Calculated properties

Rb₂CuCl₅ [I4mm]; r²SCAN+rVV10; mean Bader basin volume V_Bader of Rb: 26.8 Å³; mean Bader basin volume V_Bader of Cu: 11.2 Å³; mean Bader basin volume V_Bader of Cl: 29.6 Å³
MnIrB₂ [Amm2]; DFT-r2SCAN; mass density: 11.67 g/cm3; energy above the convex hull of competing phases: 104 meV per atom; cohesive energy: 5.94 eV atom⁻¹; DOS at EF: 0.34 per eV per atom
orthorhombic CaPbO₃(001) surface, terminated by 2 O, with O beneath; DFT-r2SCAN; outward relaxation of surface O atoms relative to the slab center: -0.26 Å
BaFeSi3 [I4mm]; PBEsol+DMFT; largest long-lived d-shell local moment in the paramagnetic state: 0.707 μ_B; largest instantaneous d-electron local moment: 1.836 μ_B